Ir1 Ni9 Pt2 [P4/mmm, No. 123] / r²SCAN (remark: metallic, and in good metals electrons carry most of the heat) / B/G ratio: 2.38 / longitudinal sound velocity: 5.23 km/s / transverse elastic wave velocity vt: 2.71 km/s / average sound velocity: 3.04 km/s / Debye temperature (ΘD): 397 K / minimum lattice thermal conductivity κ_min: 1.1 W/m-K